Computed values

With a learned potential, at 300 K with vibrations, on a structure that the potential relaxed and DFT didn't, we obtain for Co<sub>8</sub>La<sub>3</sub> (space group Im-3m, No. 229) a volume at room temperature from a machine-learned potential including vibrational effects of 16.52 Å³/atom.